[DFT-r2SCAN] ScAu3 in #59: total magnetic moment = 0.00 μB/formula unit
[DFT-PBEsol] BaPdMnGa in #8 (remark: another spin order may be lower): total magnetic moment = 3.21 μB/formula unit